V4S7 (P-3) by time-dependent r2SCAN => TDDFT principal electron energy-loss peak position 22.5 eV